Q: What does r²SCAN give for Na2NiAl10O17 [R-3m]?
A: The unit cell volume (hexagonal axes, 90 atoms) is 915.3 Å³.

Q: What does HSE give for La1 O1 Sn1 [P4/nmm, tetragonal]?
A: The unit cell volume is 139.7 Å³ and the number of formula units Z is 2.

Task: estimate the GGA-PBEsol result for Cr3 N5 Ta1 V1 [Cm, monoclinic].
Answer: unit cell volume (Z = 2) 171.5 Å³ and volume per atom 8.577 Å³

Q: What does HSE give for MgYScNi2 [I-4m2]?
A: The volume of the unit cell (10 atoms) is 189.8 Å³ and the volume per atom is 18.98 Å³.

Task: estimate the LDA result for Ag [Fm-3m, cubic].
Answer: unit cell volume (4 atoms) 64.00 Å³

Q: What does PET-OMat-S (machine-learned potential) give for Y2Cr2C3 [C2/m]?
A: The volume of the unit cell (14 atoms) is 188.0 Å³.

Task: estimate the PBEsol+D3(BJ)-ATM result for ordered Al0.75In0.25P0.25As0.25Sb0.5 [Amm2, orthorhombic].
Answer: unit cell volume 411.4 Å³ and number of atoms in the cell 16

Q: What does HSE give for Co1 Ta2 [I4/mcm, tetragonal]?
A: The volume of the unit cell is 182.9 Å³, the number of atoms in the cell is 12 and the volume per atom is 15.24 Å³.

Task: estimate the r²SCAN result for Cu1 Ni2 O3 [I4/mmm, tetragonal].
Answer: volume of the unit cell (12 atoms) 109.0 Å³

Task: estimate the PET-OMAD-S+D3(BJ) (machine-learned potential) result for As2 S2 Se1 [R3m, rhombohedral].
Answer: unit-cell volume (hexagonal axes, Z = 3) 293.3 Å³

Task: estimate the PET-MAD-S 1.6 (machine-learned potential) result for L12 Pt3Sn.
Answer: cell volume (Z = 1) 64.87 Å³ and volume per atom 16.22 Å³

Q: What does WC give for Ba2In6Cd [P-3m1]?
A: The unit cell volume is 258.9 Å³ and the number of formula units Z is 1.

Task: estimate the GGA-PBEsol result for C1 Sb1 V2 [P63/mmc, hexagonal].
Answer: cell volume V 105.6 Å³ and number of formula units Z 2

Q: What does SevenNet-l3i5 (machine-learned potential) give for Cs2 I2 K2 O1 [I4/mmm, tetragonal]?
A: The volume of the unit cell is 587.5 Å³ and the number of formula units Z is 2.

Q: What does r²SCAN give for Cu1 Dy2 Ga1 [P4/mmm, tetragonal] (remark: not the ground state)?
A: The cell volume V (Z = 1) is 87.26 Å³ and the volume per atom is 21.81 Å³.

Task: estimate the LDA result for As4 Mg2 Si1 Sn1 [I-4, tetragonal].
Answer: volume of the unit cell 397.6 Å³ and number of formula units Z 2